First-principles data

formula	space group	functional	result
NbPd₆Ag	P4/mmm	r2SCAN	interband ε_2 at 0.5 eV 21; interband ε_2 at 0.75 eV 21; interband ε_2 at 1 eV 26; interband ε_2 at 1.25 eV 29; interband ε_2 at 1.5 eV 39; interband ε_2 at 2 eV 40
Zr₂ZnGe	P2₁/m	r2SCAN	interband ε_2 at 3 eV 13; interband ε_2 at 5 eV 9.5
Ti₃WCo₂	P4/mmm	r2SCAN	interband ε_2 at 0.5 eV 51; interband ε_2 at 0.75 eV 42; interband ε_2 at 1 eV 31; interband ε_2 at 1.25 eV 27; interband ε_2 at 1.5 eV 27; interband ε_2 at 2 eV 22
Sc4SnGe2	I-42d	r2SCAN	interband ε_2 at 0.5 eV 23; interband ε_2 at 0.75 eV 31; interband ε_2 at 1 eV 40; interband ε_2 at 1.25 eV 27; interband ε_2 at 1.5 eV 25; interband ε_2 at 2 eV 20
Pt2HfIn	P63/mmc	r2SCAN	interband ε_2 at 3 eV 17; interband ε_2 at 5 eV 9.8
Ta₄RuRh₅	P-1	r2SCAN	interband ε_2 at 3 eV 25; interband ε_2 at 5 eV 15
Ni₃Zn	Pmmn	r2SCAN	interband ε_2 at 3 eV 9.0; interband ε_2 at 5 eV 7.6
Zr3Rh4Ge2Si2	Immm	r2SCAN	interband ε_2 at 0.5 eV 46; interband ε_2 at 0.75 eV 24; interband ε_2 at 1 eV 18; interband ε_2 at 1.25 eV 25; interband ε_2 at 1.5 eV 27; interband ε_2 at 2 eV 23
V₃Cr₂Au	P4/mmm	r2SCAN	interband ε_2 at 3 eV 25; interband ε_2 at 5 eV 8.9
Nb₂MoFe	P4/mmm	r2SCAN	interband ε_2 at 3 eV 22; interband ε_2 at 5 eV 16
SrAu₁₀Sn	Pmmm	r2SCAN	interband ε_2 at 3 eV 9.4; interband ε_2 at 5 eV 5.0
CoNi2CuN	P4/mmm	r2SCAN	interband ε_2 at 0.5 eV 57; interband ε_2 at 0.75 eV 46; interband ε_2 at 1 eV 34; interband ε_2 at 1.25 eV 24; interband ε_2 at 1.5 eV 18; interband ε_2 at 2 eV 12